* BaSrBiBr (R-3m): PET-MAD-S 1.6 (machine-learned potential) unit-cell volume (hexagonal axes, 24 atoms) 1016 Å³, volume per atom 42.31 Å³
* BaSr3SeTe3 (Amm2, #38): hybrid DFT (HSE06) unit-cell volume 596.9 Å³, number of atoms in the cell 16, volume per atom 37.31 Å³
* Zr2FeSb2 (Pmc2_1, #26): DFT (r2SCAN) unit-cell volume (Z = 2) 215.7 Å³
* Pt8InGa2 (C2/m, #12): DFT (r2SCAN) unit-cell volume 343.2 Å³, number of formula units Z 2, volume per atom 15.60 Å³
* nickel: DFT (PBEsol) unit-cell volume (4 atoms) 41.66 Å³
* NaGaTeS (I2_12_12_1, #24): r2SCAN+rVV10 unit-cell volume 426.9 Å³, number of atoms in the cell 16, volume per atom 26.68 Å³
* TaMo (Cmmm, #65): MACE-MPA-0 (machine-learned potential) unit-cell volume (4 atoms) 67.23 Å³
* Li2BaGeS4 (I-42m, #121): DFT (r2SCAN) unit-cell volume 361.8 Å³, number of atoms in the cell 16
* CsAlOS (Pmm2): DFT (PBE) unit-cell volume 91.95 Å³, number of formula units Z 1
* Tl2Cu2STe (Amm2): hybrid DFT (HSE06) unit-cell volume 353.5 Å³, number of formula units Z 2
* TiZrSnS6 (Cm): rVV10 unit-cell volume (Z = 2) 404.3 Å³
* Mg3CdZr4Zn4 (I4mm): SOGGA11 unit-cell volume 494.8 Å³, number of formula units Z 2, volume per atom 20.62 Å³
* MnCo3Al4 (P4/mmm, #123): DFT-LDA unit-cell volume 89.94 Å³, number of formula units Z 1, volume per atom 11.24 Å³
* ZrTiNi2Si2 (Pmn2_1, #31): DFT (r2SCAN) unit-cell volume (12 atoms) 167.3 Å³
* Cu2CdPbS3Te (Cm, #8): PET-OMat-S (machine-learned potential) unit-cell volume 394.7 Å³, number of atoms in the cell 16, volume per atom 24.67 Å³
* MgSn2O5 (Cmcm): DFT-LDA unit-cell volume (32 atoms) 407.6 Å³
* GdMn4Cu3O12 (Im-3, #204): PBE+U unit-cell volume (40 atoms) 410.0 Å³
* ZrRu4Zn2Ge (P4/mmm, #123): hybrid DFT (HSE06) unit-cell volume (Z = 1) 114.0 Å³
* aluminum (I4/mmm, #139): DFT (PBEsol) unit-cell volume 33.36 Å³, number of atoms in the cell 2
* Ni4SiGeO8 (F-43m, #216): MACE-MPA-0 (machine-learned potential) unit-cell volume 560.1 Å³, number of formula units Z 4, volume per atom 10.00 Å³
* Ni4In2SnSb (Pm, #6): DFT (PBEsol) unit-cell volume (8 atoms) 126.2 Å³, volume per atom 15.78 Å³
* Pd5AuTe (P4/mmm, #123): DFT (r2SCAN) unit-cell volume 120.5 Å³, number of formula units Z 1
* ScCrC2 (Pmmn, #59): DFT (PBE) unit-cell volume (Z = 4) 164.5 Å³
* ZrRh2Li (P4/mmm, #123): hybrid DFT (HSE06) unit-cell volume (Z = 1) 59.12 Å³
* silicon dioxide (Ima2, #46): DFT (r2SCAN) unit-cell volume 429.0 Å³, number of formula units Z 8
* HgAsBr (P2_1/m, #11): r2SCAN+rVV10 unit-cell volume (Z = 2) 179.9 Å³, volume per atom 29.98 Å³
* MgPdPtZn (I-4m2, #119): DFT (r2SCAN) unit-cell volume (Z = 2) 117.5 Å³
* GaAl4P4As (R3m, #160): DFT (r2SCAN) unit-cell volume (hexagonal axes) 626.8 Å³, number of formula units Z 3
* Rb2MnFeC6N6 (Fm-3m): DFT (r2SCAN) unit-cell volume 1144 Å³, number of formula units Z 4, volume per atom 17.87 Å³
* CoPdFe (I4mm, #107): DFT (PBE) unit-cell volume (6 atoms) 77.90 Å³
* InGeBi (Cm, #8): DFT (PBEsol) unit-cell volume 149.6 Å³, number of formula units Z 2, volume per atom 24.93 Å³
* HfZrTiS3Se3 (R3, #146): PET-OMat-S+D3(BJ) (machine-learned potential) unit-cell volume (hexagonal axes) 591.6 Å³, number of formula units Z 3